Calculated properties

compound, space group, theory, result
Ti-Ag-Zn compound TiAg3Zn12, P4/mmm, r2SCAN, ε_2 at 0.5 eV excluding the intraband (Drude) term 102; ε_2 at 0.75 eV excluding the intraband (Drude) term 80; ε_2 at 1 eV excluding the intraband (Drude) term 66; ε_2 at 1.25 eV excluding the intraband (Drude) term 53; ε_2 at 1.5 eV excluding the intraband (Drude) term 44; ε_2 at 2 eV excluding the intraband (Drude) term 33
lanthanum platinum indium germanide (La2Pt4InGe3), P-4m2, r2SCAN, ε_2 at 3 eV excluding the intraband (Drude) term 8.6; ε_2 at 5 eV excluding the intraband (Drude) term 8.7
AgAu2GeSe4, I222, r²SCAN+rVV10, ε_2 at 0.5 eV excluding the intraband (Drude) term 20; ε_2 at 0.75 eV excluding the intraband (Drude) term 9.3; ε_2 at 1 eV excluding the intraband (Drude) term 3.9; ε_2 at 1.25 eV excluding the intraband (Drude) term 0.85; ε_2 at 1.5 eV excluding the intraband (Drude) term 1.4; ε_2 at 2 eV excluding the intraband (Drude) term 2.0
yttrium indium nitride (Y3InN2), P63/mmc, r2SCAN, ε_2 at 3 eV excluding the intraband (Drude) term 5.9; ε_2 at 5 eV excluding the intraband (Drude) term 7.3
La2ScPd3Ga4, P-4m2, r2SCAN, ε_2 at 3 eV excluding the intraband (Drude) term 8.4; ε_2 at 5 eV excluding the intraband (Drude) term 6.5
ScVFe, Imma, r2SCAN, ε_2 at 3 eV excluding the intraband (Drude) term 17; ε_2 at 5 eV excluding the intraband (Drude) term 7.7
gold indium silicide (Au5InSi), P4/mmm, r2SCAN, ε_2 at 0.5 eV excluding the intraband (Drude) term 70; ε_2 at 0.75 eV excluding the intraband (Drude) term 29; ε_2 at 1 eV excluding the intraband (Drude) term 19; ε_2 at 1.25 eV excluding the intraband (Drude) term 17; ε_2 at 1.5 eV excluding the intraband (Drude) term 19; ε_2 at 2 eV excluding the intraband (Drude) term 13
Sc2Pd9Te, P4/mmm, r2SCAN, ε_2 at 0.5 eV excluding the intraband (Drude) term 59; ε_2 at 0.75 eV excluding the intraband (Drude) term 47; ε_2 at 1 eV excluding the intraband (Drude) term 29; ε_2 at 1.25 eV excluding the intraband (Drude) term 23; ε_2 at 1.5 eV excluding the intraband (Drude) term 21; ε_2 at 2 eV excluding the intraband (Drude) term 28
Ba-La-Mg compound BaLaMg6, Amm2, r2SCAN, ε_2 at 0.5 eV excluding the intraband (Drude) term 86; ε_2 at 0.75 eV excluding the intraband (Drude) term 46; ε_2 at 1 eV excluding the intraband (Drude) term 37; ε_2 at 1.25 eV excluding the intraband (Drude) term 29; ε_2 at 1.5 eV excluding the intraband (Drude) term 21; ε_2 at 2 eV excluding the intraband (Drude) term 13
W-Mn-Rh compound WMnRh2, P4/mmm, r2SCAN, ε_2 at 0.5 eV excluding the intraband (Drude) term 43; ε_2 at 0.75 eV excluding the intraband (Drude) term 39; ε_2 at 1 eV excluding the intraband (Drude) term 34; ε_2 at 1.25 eV excluding the intraband (Drude) term 33; ε_2 at 1.5 eV excluding the intraband (Drude) term 33; ε_2 at 2 eV excluding the intraband (Drude) term 42
strontium lanthanum boride (Sr3LaB24), Cmmm, r2SCAN, ε_2 at 0.5 eV excluding the intraband (Drude) term 10; ε_2 at 0.75 eV excluding the intraband (Drude) term 1.9; ε_2 at 1 eV excluding the intraband (Drude) term 0.58; ε_2 at 1.25 eV excluding the intraband (Drude) term 0.25; ε_2 at 1.5 eV excluding the intraband (Drude) term 0.18; ε_2 at 2 eV excluding the intraband (Drude) term 0.61
Li-Hg-In compound Li2Hg2In, P4/mbm, r2SCAN, ε_2 at 0.5 eV excluding the intraband (Drude) term 136; ε_2 at 0.75 eV excluding the intraband (Drude) term 62; ε_2 at 1 eV excluding the intraband (Drude) term 42; ε_2 at 1.25 eV excluding the intraband (Drude) term 34; ε_2 at 1.5 eV excluding the intraband (Drude) term 22; ε_2 at 2 eV excluding the intraband (Drude) term 11